Compound	Space group	Method	Remark	Result
La$_{2}$RhPt$_{3}$Ge$_{4}$	No. 115	r2SCAN	-	unit-cell volume 192.2 Å³; number of atoms in the cell 10; volume per atom 19.22 Å³
La$_{2}$NiPt$_{3}$Al$_{4}$	No. 115	r2SCAN	-	unit cell volume 191.2 Å³; number of formula units Z 1
NiPdAuZn	No. 47	HISS	doubtful: the cell isn't fully relaxed	cell volume (4 atoms) 58.15 Å³
Mn2SeTe	P-6m2	SevenNet-l3i5 (machine-learned potential)	-	cell volume V 85.82 Å³; number of formula units Z 1; volume per atom 21.46 Å³
InGe$_{2}$N	No. 194	MACE-MPA-0 (machine-learned potential)	-	conventional cell volume (8 atoms) 145.7 Å³
ferroelectric LiTaO3	R3c	PBE	-	unit cell volume (hexagonal axes) 325.2 Å³; number of formula units Z 6; volume per atom 10.84 Å³
eta-AuSn4	Ccce	PBE	-	cell volume V 524.2 Å³; number of atoms in the cell 20
Cs$_{3}$Sc$_{2}$ThTe$_{6}$	No. 12	r2SCAN+rVV10	-	conventional cell volume 889.0 Å³; number of atoms in the cell 24